Calculated properties

We ran DFT (r2SCAN) on PtIn<sub>6</sub>Ge<sub>2</sub>O<sub>9</sub> [No. 225] and found that its vibrational free energy (50 K) is 55 meV/atom, its vibrational free energy (100 K) is 53 meV/atom, its vibrational free energy (200 K) is 40 meV/atom, its vibrational free energy (298 K) is 18 meV/atom, its vibrational free energy (600 K) is -85 meV/atom and its vibrational free energy (1000 K) is -280 meV/atom.

When Al<sub>6</sub>Ge<sub>5</sub> [No. 167] is calculated with DFT (r2SCAN), the vibrational free energy (50 K) is 38 meV/atom, the vibrational free energy (100 K) is 35 meV/atom, the vibrational free energy (200 K) is 19 meV/atom, the vibrational free energy (298 K) is -8 meV/atom, the vibrational free energy (600 K) is -129 meV/atom and the vibrational free energy (1000 K) is -350 meV/atom.

When CdMn<sub>3</sub>Br<sub>8</sub> [No. 166] is calculated with r²SCAN+U+rVV10, the vibrational free energy (50 K) is 20 meV/atom, the vibrational free energy (100 K) is 14 meV/atom, the vibrational free energy (200 K) is -13 meV/atom, the vibrational free energy (298 K) is -52 meV/atom, the vibrational free energy (600 K) is -214 meV/atom and the vibrational free energy (1000 K) is -490 meV/atom.

When La2CuRhO6 [R-3] is calculated with DFT (r2SCAN), the vibrational free energy (50 K) is 54 meV/atom, the vibrational free energy (100 K) is 51 meV/atom, the vibrational free energy (200 K) is 39 meV/atom, the vibrational free energy (298 K) is 19 meV/atom, the vibrational free energy (600 K) is -83 meV/atom and the vibrational free energy (1000 K) is -274 meV/atom.

We ran DFT (r2SCAN) on CsCl-type YMg and found that its vibrational free energy (50 K) is 27 meV/atom, its vibrational free energy (100 K) is 23 meV/atom, its vibrational free energy (200 K) is 1 meV/atom, its vibrational free energy (298 K) is -31 meV/atom, its vibrational free energy (600 K) is -174 meV/atom and its vibrational free energy (1000 K) is -423 meV/atom.

When SrAlH<sub>5</sub> [No. 57] is calculated with DFT (r2SCAN), the vibrational free energy (50 K) is 148 meV/atom, the vibrational free energy (100 K) is 146 meV/atom, the vibrational free energy (200 K) is 140 meV/atom, the vibrational free energy (298 K) is 131 meV/atom, the vibrational free energy (600 K) is 78 meV/atom and the vibrational free energy (1000 K) is -34 meV/atom.

We ran DFT (r2SCAN) on YAl<sub>2</sub>N<sub>3</sub> [No. 36] and found that its vibrational free energy (50 K) is 84 meV/atom, its vibrational free energy (100 K) is 83 meV/atom, its vibrational free energy (200 K) is 77 meV/atom, its vibrational free energy (298 K) is 65 meV/atom, its vibrational free energy (600 K) is -3 meV/atom and its vibrational free energy (1000 K) is -147 meV/atom.

When rutile-type MnF<sub>2</sub> is calculated with r²SCAN+U, the vibrational free energy (50 K) is 44 meV/atom, the vibrational free energy (100 K) is 42 meV/atom, the vibrational free energy (200 K) is 29 meV/atom, the vibrational free energy (298 K) is 6 meV/atom, the vibrational free energy (600 K) is -105 meV/atom and the vibrational free energy (1000 K) is -309 meV/atom.